Cd3BeS4 (No. 215) by r2SCAN shifted to the HSE06 gap => long-wavelength limit of the optical refractive index n_∞ 2.29, high-frequency dielectric constant 5.27, 589 nm refractive index 2.42, Abbe number (ν_d) 12, optical absorption edge at 1 μm⁻¹ (direct transitions only) 2.77 eV, calculated offset of the absorption onset above the band gap 0.02 eV
Fr2RbScF6 (No. 225) by r2SCAN shifted to the HSE06 gap => long-wavelength limit of the optical refractive index n_∞ 1.53, high-frequency dielectric constant 2.34, 589 nm refractive index 1.54, Abbe number (ν_d) 81, optical absorption edge at 1 μm⁻¹ (direct transitions only) 8.52 eV, calculated offset of the absorption onset above the band gap 0.15 eV
Be4H7F (No. 31) by r2SCAN shifted to the HSE06 gap => long-wavelength limit of the optical refractive index n_∞ 1.61, high-frequency dielectric constant 2.59, 589 nm refractive index 1.63, long-wavelength birefringence 0.023, 589 nm birefringence 0.025, Abbe number (ν_d) 43
Ca6Te5 (No. 12) by r2SCAN+rVV10 shifted to the HSE06 gap => long-wavelength limit of the optical refractive index n_∞ 2.79, high-frequency dielectric constant 7.77, 589 nm refractive index 2.05, long-wavelength birefringence 0.027, 589 nm birefringence 0.618, optical absorption edge at 1 μm⁻¹ (direct transitions only) 1.01 eV
AlSiP (No. 160) by r2SCAN shifted to the HSE06 gap => long-wavelength limit of the optical refractive index n_∞ 2.97, high-frequency dielectric constant 8.82, 589 nm refractive index 3.27, long-wavelength birefringence 0.064, 589 nm birefringence 0.068, optical absorption edge at 1 μm⁻¹ (direct transitions only) 2.63 eV
Sr4ScRh2O9 (P321) by r2SCAN shifted to the HSE06 gap => long-wavelength limit of the optical refractive index n_∞ 2.27, high-frequency dielectric constant 5.17, 589 nm refractive index 1.96, long-wavelength birefringence 0.526, 589 nm birefringence 0.362, optical absorption edge at 1 μm⁻¹ (direct transitions only) 1.66 eV
Ba3P3N7 (P2/c) by r2SCAN shifted to the HSE06 gap => long-wavelength limit of the optical refractive index n_∞ 2.11, high-frequency dielectric constant 4.43, 589 nm refractive index 2.16, long-wavelength birefringence 0.048, 589 nm birefringence 0.060, Abbe number (ν_d) 29
Na2Li2PdO4 (No. 12) by r2SCAN shifted to the HSE06 gap => long-wavelength limit of the optical refractive index n_∞ 2.16, high-frequency dielectric constant 4.66, 589 nm refractive index 2.30, long-wavelength birefringence 0.228, 589 nm birefringence 0.266, Abbe number (ν_d) 10
K2Pb2Ti2O7 (No. 147) by r2SCAN shifted to the HSE06 gap => long-wavelength limit of the optical refractive index n_∞ 1.93, high-frequency dielectric constant 3.74, 589 nm refractive index 1.99, long-wavelength birefringence 0.091, 589 nm birefringence 0.107, Abbe number (ν_d) 22
Na4PoS (I41/amd) by r2SCAN shifted to the HSE06 gap+SOC => long-wavelength limit of the optical refractive index n_∞ 2.07, high-frequency dielectric constant 4.29, 589 nm refractive index 2.34, long-wavelength birefringence 0.001, 589 nm birefringence 0.010, optical absorption edge at 1 μm⁻¹ (direct transitions only) 2.00 eV
CsRb2OCl (Amm2) by r2SCAN+rVV10 shifted to the HSE06 gap => long-wavelength limit of the optical refractive index n_∞ 1.68, high-frequency dielectric constant 2.81, 589 nm refractive index 1.76, long-wavelength birefringence 0.057, 589 nm birefringence 0.047, optical absorption edge at 1 μm⁻¹ (direct transitions only) 2.08 eV
K2InNpO6 (No. 225) by r2SCAN shifted to the HSE06 gap+SOC => long-wavelength limit of the optical refractive index n_∞ 2.07, high-frequency dielectric constant 4.30, 589 nm refractive index 2.17, optical absorption edge at 1 μm⁻¹ (direct transitions only) 2.63 eV, calculated offset of the absorption onset above the band gap 0.12 eV, optical absorption edge at 10 μm⁻¹ (direct transitions only) 3.85 eV
CaFeSnF6 (No. 102) by r2SCAN+U shifted to the HSE06 gap => long-wavelength limit of the optical refractive index n_∞ 1.63, high-frequency dielectric constant 2.67, 589 nm refractive index 1.67, long-wavelength birefringence 0.009, 589 nm birefringence 0.006, Abbe number (ν_d) 26
BaSr2Te3 (No. 71) by r2SCAN+rVV10 shifted to the HSE06 gap => long-wavelength limit of the optical refractive index n_∞ 2.33, high-frequency dielectric constant 5.42, 589 nm refractive index 2.51, long-wavelength birefringence 0.003, 589 nm birefringence 0.006, optical absorption edge at 1 μm⁻¹ (direct transitions only) 2.92 eV
Fr2LuAgF6 (No. 225) by r2SCAN shifted to the HSE06 gap => long-wavelength limit of the optical refractive index n_∞ 1.59, high-frequency dielectric constant 2.53, 589 nm refractive index 1.60, Abbe number (ν_d) 76, optical absorption edge at 1 μm⁻¹ (direct transitions only) 6.33 eV, calculated offset of the absorption onset above the band gap 1.20 eV
K2AtF (No. 129) by r2SCAN+rVV10 shifted to the HSE06 gap => long-wavelength limit of the optical refractive index n_∞ 1.72, high-frequency dielectric constant 2.94, 589 nm refractive index 1.76, long-wavelength birefringence 0.023, 589 nm birefringence 0.027, Abbe number (ν_d) 25